Simulation summary

* Eu5Pd2 (C2/c): PBEsol separation of the closest pair of atoms 2.936 angstrom
* AuTe2Cl (#8): r2SCAN separation of the closest pair of atoms 2.685 angstrom